Calculated properties

Zr6CoNi (space group Amm2) by r2SCAN → absorption of a small sphere in water (400 to 700 nm) 13 μm²/μm³, absorption of a small sphere in water (700 to 1350 nm) 3.9 μm²/μm³
tetragonal Al2RhNiCo2Mn2 (space group P-4m2) by r2SCAN with spin–orbit coupling → orbital moments (spins along c, Ni) 0.022 μB, orbital moments (spins along c, Rh) -0.007 μB, orbital moments (spins along a, Ni) 0.022 μB, orbital moments (spins along a, Rh) -0.011 μB
monoclinic N2H8CsAgZn4F12 (space group Pm), (021) slab by r2SCAN → surface energy 0.47 J/m2
monoclinic Ta2Sc4C3S3 (space group C2/c) by r2SCAN → electrons per atom (filled shells, S 3p) 4.7, band centre from the Fermi level (filled shells, S 3p) -4.74 eV